First-principles data

hexagonal Hf₂TaC₃ in P6₃/mmc, #194 / DFT (r2SCAN) / volume of the conventional unit cell: 143.6 Å³ / number of formula units Z: 2
HP1-SiS2 in P21/c / r²SCAN+D3(BJ) / volume of the conventional unit cell (Z = 4): 272.4 Å³ / volume per atom: 22.70 Å³